DFT results

Q: What does HSE give for O vacancy in AgCd2AlO4 (space group I-42m) (remark: further charges may be stable)?
A: The (2+/0) thermodynamic transition level above the valence band edge is 0.85 eV and the (2+/0) thermodynamic transition level below the conduction band edge is 0.51 eV.

Task: estimate the r2SCAN+rVV10 result for Fd-3m Co3O4(100) on I-42m Cu2CdGeSe4(001).
Answer: work of separation (WoS) 1.57 J/m², shortest interatomic distance across the interface 1.85 Å and interface dipole potential 0.808 eV

Task: estimate the r²SCAN result for a (10$\bar{1}$3)-oriented surface of trigonal GaRe$_{2}$O$_{6}$ (space group P$\bar{3}$1m, trigonal).
Answer: specific surface energy 1.11 J/m²

Q: What does HSE06 + SOC give for free holes in tetragonal Ag$_{4}$SiO$_{4}$ (space group P4$_{2}$/n, tetragonal)?
A: The Seebeck coefficient at 900 K and a carrier concentration of 1e+18 cm⁻³ is 720 μV/K, the Seebeck coefficient at 900 K and a carrier concentration of 1e+19 cm⁻³ is 522 μV/K, the Seebeck coefficient at 900 K and a carrier concentration of 1e+20 cm⁻³ is 326 μV/K and the Seebeck coefficient at 900 K and a carrier concentration of 1e+21 cm⁻³ is 142 μV/K.

Q: What does r2SCAN+rVV10 give for P4/mbm Hf3Ge2(100) on Pmn21 Cu2CdSiSe4(010) (remark: this method failed a lab check: work of separation)?
A: The work of separation (WoS) is 2.05 J/m².

Q: What does r²SCAN give for tetragonal Y$_{5}$Cu$_{4}$In (space group P4/mmm, tetragonal)?
A: The atomic volume is 21.9 A^3/atom.

Task: estimate the r²SCAN result for tetragonal Ca$_{2}$RhPd (space group P4/mmm, tetragonal).
Answer: Rh 4d PDOS per atom integrated over occupied states 9.0, occupied Rh 4d band center relative to the Fermi level -1.49 eV, Pd 4d PDOS per atom integrated over occupied states 9.7 and occupied Pd 4d band center relative to the Fermi level -2.83 eV

Q: What does vdW-DF-C09 give for tetragonal Pt$_{5}$CuP (space group P4/mmm, tetragonal)?
A: The near-Fermi-level density of states (DOS, window half-width ≈ 0.2 eV) is 0.759 states/eV per atom.

Q: What does the learned potential PET-MAD, at its own relaxed structure and not DFT's give for Au3Be (space group Cmcm)?
A: The equilibrium volume predicted by a machine-learned interatomic potential is 15.41 A^3/atom, the formation energy from a machine learning potential at its own optimized geometries is -0.053 eV atom⁻¹ and the MLIP energy above competing phases (MLIP-relaxed structures) is 30 meV/atom.

Task: estimate the r²SCAN result for monoclinic Sr$_{2}$Rh$_{2}$Ga (space group C2/c, monoclinic).
Answer: stiffness coefficient c$_{44}$ 28.9 GPa, stiffness coefficient c$_{55}$ 33.4 GPa, stiffness coefficient c$_{66}$ 28.0 GPa, stiffness coefficient c$_{15}$ -11.5 GPa, stiffness coefficient c$_{25}$ 1.2 GPa and stiffness coefficient c$_{35}$ -1.9 GPa

Q: What does r²SCAN give for trechmannite (AgAsS$_{2}$)?
A: The static dielectric constant ε$_{0}$ is 11.5.

Q: What does r²SCAN give for tetragonal Cu$_{2}$AgZn (space group P4mm, tetragonal)?
A: The atomic volume is 13.5 A^3/atom.